First-principles data

Q: What does DFT-r2SCAN give for Cu3Si (space group Pm-3m, #221)?
A: The volume of the unit cell is 46.52 Å³ and the number of formula units Z is 1.

Task: estimate the DFT-PBEsol result for O7Sc2Ti2 (space group C2/m, #12).
Answer: volume of the unit cell (Z = 2) 286.2 Å³